DFT results

## BaMgAg2In (I-4m2)
r2SCAN results
In quadrupolar coupling constant C_Q (absolute value): 102 MHz
highest NQR transition frequency for In: 17.0 MHz

## Co4ZrSc2Ge4 (Immm, #71)
r2SCAN results
Zr quadrupolar coupling constant C_Q (absolute value): 6.73 MHz
highest NQR transition frequency for Zr: 1.91 MHz
V_zz at the Co nucleus: 3.51 ×10²¹ V/m²
electric field gradient asymmetry η at the cobalt nucleus: 0.89
Co quadrupolar coupling constant C_Q (absolute value): 35.6 MHz
highest NQR transition frequency for Co: 6.98 MHz

## Al4GaV4 (I4/mmm, #139)
r2SCAN results
Ga quadrupolar coupling constant C_Q (absolute value): 20.2 MHz
highest NQR transition frequency for Ga: 10.1 MHz
V_zz at the Al nucleus: -1.90 ×10²¹ V/m²
electric field gradient asymmetry η at the aluminum nucleus: 0.61
Al quadrupolar coupling constant C_Q (absolute value): 6.72 MHz
highest NQR transition frequency for Al: 1.90 MHz

## AlNiZr2 (P21/m, #11)
r2SCAN results
Al quadrupolar coupling constant C_Q (absolute value): 7.32 MHz
highest NQR transition frequency for Al: 2.16 MHz

## VNi3Ga2 (P4/mmm)
r2SCAN results
Ga quadrupolar coupling constant C_Q (absolute value): 5.59 MHz
highest NQR transition frequency for Ga: 2.79 MHz

## MgNiTiO9P2 (Pnma, #62)
r2SCAN+U results
Ni quadrupolar coupling constant C_Q (absolute value): 2.18 MHz
highest NQR transition frequency for Ni: 1.25 MHz
V_zz at the Ti nucleus: -3.50 ×10²¹ V/m²
electric field gradient asymmetry η at the titanium nucleus: 0.38
Ti quadrupolar coupling constant C_Q (absolute value): 20.9 MHz
highest NQR transition frequency for Ti: 4.42 MHz

## C22H24Cl2Cu2F2N4O12 (P-1, #2)
r2SCAN+rVV10 results
Cl quadrupolar coupling constant C_Q (absolute value): 0.975 MHz
highest NQR transition frequency for Cl: 0.488 MHz
V_zz at the F nucleus: 27.7 ×10²¹ V/m²
electric field gradient asymmetry η at the fluorine nucleus: 0.12

## Sn2Cd2BaNa2 (R-3m, #166)
r2SCAN results
Ba quadrupolar coupling constant C_Q (absolute value): 3.87 MHz
highest NQR transition frequency for Ba: 1.93 MHz
V_zz at the Cd nucleus: 18.1 ×10²¹ V/m²
electric field gradient asymmetry η at the cadmium nucleus: 0.00
V_zz at the Sn nucleus: -6.26 ×10²¹ V/m²
electric field gradient asymmetry η at the tin nucleus: 0.00

## Mg2Ca (I4/mmm, #139)
r2SCAN results
Mg quadrupolar coupling constant C_Q (absolute value): 0.312 MHz
highest NQR transition frequency for Mg: 0.093 MHz

## NbNiMg30O32 (P4/mmm, #123)
r2SCAN+U results
Nb quadrupolar coupling constant C_Q (absolute value): 0.913 MHz
highest NQR transition frequency for Nb: 0.152 MHz

## Ga2InCoO6 (C2/c, #15)
r2SCAN+U results
In quadrupolar coupling constant C_Q (absolute value): 119 MHz
highest NQR transition frequency for In: 19.8 MHz
V_zz at the Ga nucleus: -2.87 ×10²¹ V/m²
electric field gradient asymmetry η at the gallium nucleus: 0.37
Ga quadrupolar coupling constant C_Q (absolute value): 11.9 MHz
highest NQR transition frequency for Ga: 6.07 MHz

## PdNi2Y5 (I4/mcm, #140)
r2SCAN results
Pd quadrupolar coupling constant C_Q (absolute value): 51.4 MHz
highest NQR transition frequency for Pd: 15.4 MHz

## C6H16Cl2N2 (P21/c, #14)
r2SCAN+rVV10 results
Cl quadrupolar coupling constant C_Q (absolute value): 3.67 MHz
highest NQR transition frequency for Cl: 2.01 MHz

## PdRhFe2 (P4/mmm, #123)
r2SCAN results
Pd quadrupolar coupling constant C_Q (absolute value): 10.9 MHz
highest NQR transition frequency for Pd: 3.27 MHz

## Ag2BaGeAs (I4mm, #107)
r2SCAN results
As quadrupolar coupling constant C_Q (absolute value): 111 MHz
highest NQR transition frequency for As: 55.6 MHz

## Ga2Au4Zr (R-3m, #166)
r2SCAN results
Ga quadrupolar coupling constant C_Q (absolute value): 11.0 MHz
highest NQR transition frequency for Ga: 5.51 MHz

## NaLiBaGeS4 (I-4)
r2SCAN results
Li quadrupolar coupling constant C_Q (absolute value): 0.169 MHz
highest NQR transition frequency for Li: 0.085 MHz
V_zz at the Ba nucleus: -3.99 ×10²¹ V/m²
electric field gradient asymmetry η at the barium nucleus: 0.00
Ba quadrupolar coupling constant C_Q (absolute value): 22.8 MHz
highest NQR transition frequency for Ba: 11.4 MHz

## Cu3BrCl3 (P63/m)
r2SCAN+U+rVV10 results
Br quadrupolar coupling constant C_Q (absolute value): 158 MHz
highest NQR transition frequency for Br: 78.8 MHz
V_zz at the Cl nucleus: -13.1 ×10²¹ V/m²
electric field gradient asymmetry η at the chlorine nucleus: 0.14
Cl quadrupolar coupling constant C_Q (absolute value): 25.9 MHz
highest NQR transition frequency for Cl: 13.0 MHz

## NiPd3Sb2 (Ibam)
r2SCAN results
Sb quadrupolar coupling constant C_Q (absolute value): 110 MHz
highest NQR transition frequency for Sb: 32.8 MHz

## GaInLa2Se5 (Cmc21, #36)
r2SCAN+rVV10 results
Ga quadrupolar coupling constant C_Q (absolute value): 13.4 MHz
highest NQR transition frequency for Ga: 6.86 MHz

## NbH (Cccm)
r2SCAN results
H quadrupolar coupling constant C_Q (absolute value): 0.029 MHz
highest NQR transition frequency for H: 0.023 MHz

## NiAs2F12 (P-1, #2)
r2SCAN+U+rVV10 results
As quadrupolar coupling constant C_Q (absolute value): 26.6 MHz
highest NQR transition frequency for As: 13.4 MHz

## NiZr2GeSi (C2/m, #12)
r2SCAN results
Ge quadrupolar coupling constant C_Q (absolute value): 39.7 MHz
highest NQR transition frequency for Ge: 6.57 MHz
V_zz at the Si nucleus: 3.51 ×10²¹ V/m²
electric field gradient asymmetry η at the silicon nucleus: 0.33

## NiLa (Pnma, #62)
r2SCAN results
Ni quadrupolar coupling constant C_Q (absolute value): 19.7 MHz
highest NQR transition frequency for Ni: 9.93 MHz